| crystal | symmetry | functional | remark | net moment [μB/formula unit] |
|---|---|---|---|---|
| Zn3Tb2Ge5 | Pm | r2SCAN meta-GGA | 4f moments left out | 0.00 |
| SrMo2P2 | I4/mmm | r2SCAN meta-GGA | - | 0.00 |